Computed values

NaAg3F4 (Pmmn, No. 59); DFT-r2SCAN; hole mass (along a): 0.89 m_e; hole mass (along b): 10 m_e; hole mass (along c): 30 m_e